Crystal	Symmetry	Theory	Result
RbAg₂OsBr₈	No. 2	r2SCAN+rVV10	mean Bader charge on rubidium atoms 0.87 e; mean Bader charge on silver atoms 0.56 e; mean Bader charge on osmium atoms 1.16 e; mean Bader charge on bromine atoms -0.39 e
Sr₃La₃Sn₄	No. 38	r2SCAN	dNN(Sn–Sn) 2.89 Å; Sr–Sn nearest-neighbor distance 3.37 Å; La–Sn nearest-neighbor distance 3.44 Å